Calculated properties

PBEsol+DMFT predicts that Co4SnY (#65) has a Sommerfeld coefficient of 102.90 mJ/(mol K²).

DFT-r2SCAN predicts that a-FeNiB (atomic ratio Fe:Ni:B = 84:6:10) (remark: a learned potential made the glass) has a vibrational entropy at 300 K of 3.27 k_B per atom and a zero-point vibrational energy (ZPVE) of 42.7 meV atom⁻¹.

DFT-r2SCAN predicts that Al2InRh5Y2 (#127) has a convex hull distance ΔE_hull of 75 meV atom⁻¹, an energy of cohesion of 5.39 eV atom⁻¹, an electronic density of states at the Fermi level N(EF) of 0.42 per eV per atom, an unrenormalized Sommerfeld coefficient γ0 of 9.8 mJ/(mol K²) and a crystal density of 8.40 g/cc.

DFT-PBEsol gives antiperovskite AlCSc3 (#221) a coefficient of linear expansion at 300 K averaged over the three principal axes of 7.330 ppm/K, a Grüneisen coefficient at a temperature of 300 K of 1.170, an isobaric heat capacity Cp at T = 300 K of 108.50 J/(mol K) and an entropy (298.15 K) of 116.65 J/(mol K).

DFT-r2SCAN gives Cu2GeNb2Si (#99) a convex hull distance ΔE_hull of 0.0 meV atom⁻¹, an energy of cohesion of 5.30 eV atom⁻¹, an electronic density of states at the Fermi level N(EF) of 0.17 per eV per atom, an unrenormalized Sommerfeld coefficient γ0 of 2.40 mJ/(mol K²) and a crystal density of 7.99 g/cc.

DFT-r2SCAN gives La2AgAl3 (P63/mmc) a convex hull distance ΔE_hull of 11 meV atom⁻¹, an energy of cohesion of 4.06 eV atom⁻¹, an electronic density of states at the Fermi level N(EF) of 0.52 per eV per atom, an unrenormalized Sommerfeld coefficient γ0 of 7.38 mJ/(mol K²) and a crystal density of 5.78 g/cc.

PBEsol+DMFT predicts that Cu6NiZn (#123) has a Sommerfeld coefficient of 9.488 mJ/(mol K²).

r2SCAN+rVV10 predicts that amorphous Ge21Sb6Se73 (remark: a learned potential made the glass) has a vibrational entropy at 300 K of 4.98 k_B per atom and a zero-point vibrational energy (ZPVE) of 27.0 meV atom⁻¹.